DFT results

Calculations on vanadium(V) fluoride (VF5) (P2$_{1}$2$_{1}$2$_{1}$) with r2SCAN+rVV10 yield a constant-volume heat capacity at 50 K of 27.0 J/(mol K), a constant-volume heat capacity at 100 K of 58.2 J/(mol K), a constant-volume heat capacity at 200 K of 96.0 J/(mol K), a constant-volume heat capacity at 298 K of 115.8 J/(mol K), a constant-volume heat capacity at 600 K of 138.6 J/(mol K) and a constant-volume heat capacity at 1000 K of 145.2 J/(mol K).
With PBEsol+DMFT, we obtain for intermetallic IrNiCu$_{4}$ (P4/mmm) an electronic specific heat coefficient of 15.144 mJ/(mol K²).
With r2SCAN+rVV10, we obtain for amorphous La-doped SiO$_{2}$ (5 cation % La) (remark: a learned potential made the glass; the cells have voids) a S$_{vib}$ at room temperature of 1.74 k_B per atom and an energy of zero-point motion of 103 meV/atom.
With r2SCAN meta-GGA, we obtain for zirconium palladium silicide (ZrPdSi) (Pnma) an energy above the ground-state hull of 0.0 meV/atom, a cohesive energy of 5.86 eV per atom, a N(E$_{F}$) of 0.07 per eV per atom, a band-structure Sommerfeld coefficient γ$_{band}$ of 0.51 mJ/(mol K²) and a mass per unit volume of 7.61 g/cm3.
Calculations on B$_{4}$As$_{3}$P (P-43m) with r2SCAN meta-GGA yield a linear CTE α$_{avg}$ (300 K) of 3.782 ppm/K, a Gruneisen gamma at room temperature of 0.818, a constant-pressure heat capacity at room temperature of 131.68 J/(mol K) and an absolute entropy at 298.15 K of 110.56 J/(mol K).
Calculations on calcium rhodium silicide (CaRh$_{2}$Si$_{2}$) (I4/mmm) with r2SCAN meta-GGA yield an energy above the ground-state hull of 0.0 meV/atom, a cohesive energy of 5.51 eV per atom, a N(E$_{F}$) of 0.28 per eV per atom, a band-structure Sommerfeld coefficient γ$_{band}$ of 3.30 mJ/(mol K²) and a mass per unit volume of 6.04 g/cm3.
Calculations on titanium nickel phosphide (Ti$_{2}$Ni$_{4}$P$_{3}$) (P-62m) with PET-MAD, harmonic, on a structure that the potential relaxed and DFT didn't yield an ω$_{upper}$/ω$_{lower}$ of the lowest phonon gap (MLIP, 1 if none) of 1.02, a zero-point vibrational energy (ZPVE) from a machine-learning interatomic potential of 44.9 meV/atom and a harmonic lattice entropy at 298 K from ML force field phonons of 226.8 J/(mol K).
With r2SCAN meta-GGA, we obtain for CuAl:Ga (5 Ga_Al per 10 Al sites) a ΔV/V on formation from the elements of -5.06 %, a heat of formation of -0.171 eV/atom and a reaction energy for formation from competing phases of 0.0046 eV/atom.
Calculations on intermetallic V$_{2}$Pt$_{3}$Zn (P4/mmm) with PBEsol+DMFT yield an electronic specific heat coefficient of 11.742 mJ/(mol K²).
With r2SCAN meta-GGA, we obtain for Nb2Ir9Cu (P4/mmm) an energy above the ground-state hull of 61 meV/atom, a cohesive energy of 7.14 eV per atom, a N(E$_{F}$) of 0.72 per eV per atom, a band-structure Sommerfeld coefficient γ$_{band}$ of 20.3 mJ/(mol K²), a mass per unit volume of 18.91 g/cm3 and a DFT+SOC formation energy of -0.392 eV per atom.
With PBEsol+DMFT, we obtain for Hf$_{2}$TaVS$_{4}$Se$_{4}$ (C2/m) an electronic specific heat coefficient of 71.30 mJ/(mol K²).
With PBEsol+DMFT, we obtain for Y2MnRe3Al4C2 (Fmmm) (on the lattice of Y2MnFe3Al4C2) an electronic specific heat coefficient of 24.26 mJ/(mol K²).
Calculations on intermetallic Rh$_{3}$PtAl$_{4}$ (Pmmm) (at 6 GPa) with PBEsol+DMFT yield an electronic specific heat coefficient of 4.752 mJ/(mol K²).
Calculations on NiU2O6 (P321) with r2SCAN+U yield a lattice vibrational entropy at 50 K of 14.4 J/(mol K), a lattice vibrational entropy at 100 K of 50.4 J/(mol K), a lattice vibrational entropy at 200 K of 131.4 J/(mol K), a lattice vibrational entropy at 298 K of 198.9 J/(mol K), a lattice vibrational entropy at 600 K of 339.3 J/(mol K) and a lattice vibrational entropy at 1000 K of 450.0 J/(mol K).
With r2SCAN meta-GGA, we obtain for intermetallic Co$_{2}$Ni$_{3}$ (Fdd2) an energy above the ground-state hull of 113 meV/atom, a cohesive energy of 4.59 eV per atom, a N(E$_{F}$) of 1.03 per eV per atom, a band-structure Sommerfeld coefficient γ$_{band}$ of 12.15 mJ/(mol K²) and a mass per unit volume of 9.09 g/cm3. In the lab, Co0.4Ni0.6 (alloy, Fm-3m) shows a density of 9 g/cm³ (film, electrodeposited).
With r2SCAN meta-GGA, we obtain for intermetallic Pd$_{2}$Ag$_{13}$ (P-1) an energy above the ground-state hull of 3 meV/atom, a cohesive energy of 3.07 eV per atom, a N(E$_{F}$) of 0.26 per eV per atom, a band-structure Sommerfeld coefficient γ$_{band}$ of 9.2 mJ/(mol K²) and a mass per unit volume of 10.58 g/cm3.
Calculations on ZrIrCo (Imma) with PBEsol+DMFT yield an electronic specific heat coefficient of 11.034 mJ/(mol K²).
Calculations on tungsten iron silicide (WFe$_{3}$Si$_{2}$) (P4/mmm) (at 6 GPa) with PBEsol+DMFT yield an electronic specific heat coefficient of 8.028 mJ/(mol K²).
Calculations on Cu$_{10}$Sn$_{3}$ alloyed with Zn at 4 of 20 Cu positions and Ga at 1 of 6 Sn positions with r2SCAN meta-GGA yield a ΔV/V on formation from the elements of -7.72 %, a heat of formation of 0.000173 eV/atom and a reaction energy for formation from competing phases of 0.068 eV/atom.
With r2SCAN meta-GGA, we obtain for intermetallic Y$_{11}$Fe$_{4}$In$_{9}$ (Cmmm) an energy above the ground-state hull of 98 meV/atom, a cohesive energy of 3.97 eV per atom, a N(E$_{F}$) of 0.49 per eV per atom, a band-structure Sommerfeld coefficient γ$_{band}$ of 28.1 mJ/(mol K²) and a mass per unit volume of 6.40 g/cm3.
Calculations on Ba2Se3 (Cmc21) with r2SCAN+rVV10 yield a lattice vibrational entropy at 50 K of 48.0 J/(mol K), a lattice vibrational entropy at 100 K of 108.5 J/(mol K), a lattice vibrational entropy at 200 K of 186.0 J/(mol K), a lattice vibrational entropy at 298 K of 234.0 J/(mol K), a lattice vibrational entropy at 600 K of 320.5 J/(mol K) and a lattice vibrational entropy at 1000 K of 384.0 J/(mol K).
Calculations on europium dihydride (EuH2) (Pnma) with r2SCAN meta-GGA yield a lattice vibrational entropy at 50 K of 8.4 J/(mol K), a lattice vibrational entropy at 100 K of 21.3 J/(mol K), a lattice vibrational entropy at 200 K of 38.7 J/(mol K), a lattice vibrational entropy at 298 K of 52.5 J/(mol K), a lattice vibrational entropy at 600 K of 88.5 J/(mol K) and a lattice vibrational entropy at 1000 K of 122.1 J/(mol K).
With r2SCAN meta-GGA, we obtain for Sc6Mg7 (R-3m) an energy above the ground-state hull of 75 meV/atom, a cohesive energy of 2.74 eV per atom, a N(E$_{F}$) of 1.18 per eV per atom, a band-structure Sommerfeld coefficient γ$_{band}$ of 36.0 mJ/(mol K²) and a mass per unit volume of 2.37 g/cm3.
Calculations on intermetallic Y$_{2}$TiPd$_{3}$Ga$_{4}$ (P-4m2) with r2SCAN meta-GGA yield an energy above the ground-state hull of 87 meV/atom, a cohesive energy of 4.40 eV per atom, a N(E$_{F}$) of 0.62 per eV per atom, a band-structure Sommerfeld coefficient γ$_{band}$ of 14.6 mJ/(mol K²) and a mass per unit volume of 7.36 g/cm3.
Calculations on niobium manganese silicide (Nb$_{2}$Mn$_{4}$Si$_{5}$) (Ibam) with r2SCAN meta-GGA yield an energy above the ground-state hull of 0.0 meV/atom, a cohesive energy of 4.97 eV per atom, a N(E$_{F}$) of 0.41 per eV per atom, a band-structure Sommerfeld coefficient γ$_{band}$ of 10.8 mJ/(mol K²) and a mass per unit volume of 6.22 g/cm3.
Calculations on uranium zirconium nitride (UZr$_{4}$N$_{5}$) (I4/m) with r2SCAN meta-GGA yield an energy above the ground-state hull of 27 meV/atom, a cohesive energy of 7.08 eV per atom, a N(E$_{F}$) of 0.39 per eV per atom, a band-structure Sommerfeld coefficient γ$_{band}$ of 9.2 mJ/(mol K²) and a mass per unit volume of 8.93 g/cm3.
With r2SCAN meta-GGA, we obtain for intermetallic Sr$_{2}$MgAg$_{3}$Zn$_{4}$ (P-4m2) an energy above the ground-state hull of 65 meV/atom, a cohesive energy of 2.17 eV per atom, a N(E$_{F}$) of 0.56 per eV per atom, a band-structure Sommerfeld coefficient γ$_{band}$ of 13.2 mJ/(mol K²) and a mass per unit volume of 5.91 g/cm3.
Calculations on Sr2In (Cmcm) with r2SCAN meta-GGA yield an energy above the ground-state hull of 87 meV/atom, a cohesive energy of 2.34 eV per atom, a N(E$_{F}$) of 0.54 per eV per atom, a band-structure Sommerfeld coefficient γ$_{band}$ of 3.81 mJ/(mol K²) and a mass per unit volume of 3.98 g/cm3.
With PBEsol+DMFT, we obtain for Hf$_{3}$TiC$_{2}$N$_{2}$ (Pmm2) an electronic specific heat coefficient of 3.968 mJ/(mol K²).
Calculations on intermetallic LaNiPt$_{2}$ (R-3m) with r2SCAN meta-GGA yield an energy above the ground-state hull of 34 meV/atom, a cohesive energy of 5.84 eV per atom, a N(E$_{F}$) of 0.58 per eV per atom, a band-structure Sommerfeld coefficient γ$_{band}$ of 5.48 mJ/(mol K²), a mass per unit volume of 13.55 g/cm3 and a DFT+SOC formation energy of -0.839 eV per atom.
Calculations on the (001) surface of HfNi2Te3 (C2/m) (14.2 Å film) with PBEsol+DMFT yield an electronic specific heat coefficient of 21.582 mJ/(mol K²).
With r2SCAN meta-GGA, we obtain for yttrium indium oxide (Y$_{3}$InO) (Pm-3m) an energy above the ground-state hull of 14 meV/atom, a cohesive energy of 5.09 eV per atom, a N(E$_{F}$) of 0.58 per eV per atom, a band-structure Sommerfeld coefficient γ$_{band}$ of 6.80 mJ/(mol K²) and a mass per unit volume of 6.08 g/cm3.